{"formula": "hexagonal EuAu3(CN)6·3H2O", "sg": "P6_3/mcm", "xc": "r2SCAN+rVV10", "E_hull [meV per atom]": 274, "cohesive energy of the solid [eV atom⁻¹]": 4.81, "density of states at the Fermi level [per eV per atom]": 0.28, "bare electronic specific heat coefficient γ [mJ/(mol K²)]": 16.8, "ρ [g/cm^3]": 4.86, "formation energy per atom including spin-orbit coupling [eV atom⁻¹]": -0.356}
{"formula": "hexagonal Ca2Ni3Zn", "sg": "P6_3/mmc", "xc": "DFT (r2SCAN)", "E_hull [meV per atom]": 29, "cohesive energy of the solid [eV atom⁻¹]": 3.43, "density of states at the Fermi level [per eV per atom]": 0.59, "bare electronic specific heat coefficient γ [mJ/(mol K²)]": 8.34, "ρ [g/cm^3]": 5.57}
{"formula": "tetragonal Sc2Pt4ZnSi3", "sg": "P-4m2", "xc": "DFT (r2SCAN)", "E_hull [meV per atom]": 90, "cohesive energy of the solid [eV atom⁻¹]": 5.60, "density of states at the Fermi level [per eV per atom]": 0.58, "bare electronic specific heat coefficient γ [mJ/(mol K²)]": 13.6, "ρ [g/cm^3]": 10.34, "formation energy per atom including spin-orbit coupling [eV atom⁻¹]": -0.966}
{"formula": "orthorhombic RhCu2Zn4", "sg": "Cmmm", "xc": "DFT (r2SCAN)", "E_hull [meV per atom]": 80, "cohesive energy of the solid [eV atom⁻¹]": 2.91, "density of states at the Fermi level [per eV per atom]": 0.35, "bare electronic specific heat coefficient γ [mJ/(mol K²)]": 5.67, "ρ [g/cm^3]": 8.34}